DFT results

ordered ZnSe0.5S0.5 (Pca2_1) was studied in a photovoltaic cell's simulation (drift-diffusion, with HSE06's gap and AMSET on r2SCAN's bands), where its cell efficiency under the laser at 405 nm equals 67.2 %, its fill factor under the laser at 405 nm equals 86 %, its short-circuit current per watt under the laser at 405 nm equals 323 mA/W and its open-circuit voltage under the laser at 405 nm equals 2.41 V.